According to DFT (PBE), the (100) surface of La2PtAlSi2 [Imm2] (6.4 Å film) has a surface energy per unit area of 1.26 J/m².